[HSE06] Fr2NpS3 (space group C2/c): theoretical band gap Eg = 2.04 eV